Computed values

InGaY₂N₄ (#160); r2SCAN+D3(BJ) (remark: doubtful); average electronic part of the relative permittivity: 6.849; isotropically averaged refractive index n(λ → ∞): 2.617
CaCoTe₂O₈ (#65); r2SCAN+U shifted to the HSE06 gap; static refractive index n(0): 2.00; ε_inf: 4.01; refractive index at 589 nm: 2.08; static electronic birefringence: 0.170; birefringence at 589 nm: 0.202; E_onset (direct absorption, α = 1/μm): 2.64 eV
a-B–La–Si–O–N (23.1 at.% B, 15.1 at.% La, 3.8 at.% Si, 44.7 at.% O and 13.4 at.% N); r2SCAN+rVV10 (remark: a learned potential made the glass); density (d): 4.331 g/cc; Young's modulus: 69.843 GPa; mean coordination of the cations: 4.723; bond length (mean): 2.081 Å; formation energy relative to the pure elements: -2.673 eV/atom
cubic HfO₂(110) on top of tetragonal Ag₄SiO₄(111); r2SCAN+rVV10 with HSE06 band edges; Ev(HfO₂) - Ev(Ag₄SiO₄): -1.69 eV; Ec(HfO₂) - Ec(Ag₄SiO₄): 1.95 eV
RbInTe (#62), (100) surface; r²SCAN; surface energy: 0.19 J m-2
C₆H₈FeN₄O₃ (#2); r2SCAN+rVV10; Vzz(Fe): 3.27 ×10²¹ V/m²; EFG asymmetry parameter η at the Fe site: 1
HgFeRh₄Al₂ (#123); N12; formation enthalpy: -0.45 eV/atom
Zn₂(O₂)F₄ (#12); r2SCAN+rVV10; elastic modulus c11: 14.9 GPa; elastic modulus c12: 5.9 GPa; elastic modulus c13: 8.5 GPa; elastic modulus c22: 88.6 GPa; elastic modulus c23: 32.7 GPa; elastic modulus c33: 81.2 GPa
GaTaO4 (C2/m), at 300 K; r²SCAN; 50% quantile of the κL-weighted phonon frequency distribution: 54 cm⁻¹; 90% quantile of the κL-weighted phonon frequency distribution: 184 cm⁻¹
CrCo₂Al (#225), -1% (001) biaxial strain; PET-OMat-S (machine-learned potential); lowest Γ-point phonon frequency excluding acoustic modes (imaginary reported as negative): 219.0 cm⁻¹
Sc4BiSb2Te (P2/m); r2SCAN+rVV10; Te 5p partial density of states at the Fermi level per eV per Te atom: 0.052
Cd₄TeSeS₂ (#121); AFQMC on cohesion (against r2SCAN+rVV10); AFQMC correction to E_coh: -0.12 eV/atom